DFT results

Compound; Space group; Functional; Result
rhombohedral LiZnH3; R-3c; AFQMC; cohesive energy per atom 2.124 eV/atom
cubic RbNpS3; Pm-3m; r2SCAN+rVV10; "cohesive energy per atom 4.49 eV/atom; calculated density 5.03 g/cm³; energy of formation including the spin-orbit interaction -1.514 eV/atom"
rhombohedral BaAmCl6; R-3; r2SCAN+rVV10; "cohesive energy per atom 3.86 eV/atom; calculated density 3.90 g/cm³; energy of formation including the spin-orbit interaction -2.299 eV/atom"